Computed values

We ran r2SCAN+rVV10 on a film of Pd₁₆S₇(110) on WC(11-20) and found that its work of separation is 3.87 J/m2, its shortest interfacial contact distance is 2.03 Å and its work function difference (Pd₁₆S₇ minus WC) is 0.196 eV.

We ran r2SCAN+rVV10 on a film of CaWO₄(001) on Sb₂S₃(100) and found that its work of separation is 0.263 J/m2, its shortest interfacial contact distance is 2.70 Å and its interface dipole is 0.206 eV.

We ran r2SCAN+rVV10 on Pm-3m HoHg(111) on P4/nmm NaMgAs(001) (remark: this method failed a lab check: work of separation) and found that its work of separation is 0.987 J/m2.

When Fm-3m Ag(111) on R-3m TlErS2(0001) is calculated with r2SCAN+rVV10 (remark: this method failed a lab check: work of separation), the work of separation is 0.511 J/m2.

When a film of Cu₂CdSnS₄(001) on Bi₂OS₂(001) is calculated with r2SCAN+rVV10, the work of separation is 0.502 J/m2, the shortest interfacial contact distance is 2.32 Å and the interface dipole is 0.572 eV.

We ran r2SCAN+rVV10 on Cmc21 BaZnF4(010) on P42/mnm TiO2(110) and found that its work of separation is 0.483 J/m2, its shortest interfacial contact distance is 2.12 Å and its interface dipole is -1.18 eV.

We ran r2SCAN+rVV10 on a film of Zn₂SiO₄(21-31) on SiO₂(101) (I-42d) and found that its work of separation is 1.23 J/m2, its shortest interfacial contact distance is 1.61 Å and its interface dipole is -0.34 eV.

We ran r2SCAN+rVV10 on Tl(0001) on N-ended TaN(11−21) (ε-TaN structure) and found that its work of separation is 1.15 J/m2, its adhesion energy Wad (capped at twice the metal's surface energy) is 0.94 J/m2, its Young–Dupré contact angle is 0 ° and its equilibrium interface separation deq is 2.04 Å.

When a film of BiOBr(001) on VFeSb(110) is calculated with r2SCAN+rVV10, the work of separation is 0.58 J/m2, the shortest interfacial contact distance is 2.53 Å and the interface dipole is 0.31 eV.

We ran r2SCAN+rVV10 on Pna21 CdP2(010) on I-42m Zr3GeO8(001) and found that its work of separation is 0.51 J/m2, its shortest interfacial contact distance is 2.24 Å and its interface dipole is 0.17 eV.

When a film of rhombohedral InSe(0001) on Mg₃Sb₂(0001), lattice match 2 is calculated with r2SCAN+rVV10, the work of separation is 0.330 J/m2, the shortest interfacial contact distance is 2.99 Å and the interface dipole is 0.459 eV.

We ran r2SCAN+rVV10 on a film of Li₃TaO₄(001) on SrF₂(110) and found that its work of separation is 0.92 J/m2, its shortest interfacial contact distance is 1.93 Å and its interface dipole is 1.67 eV.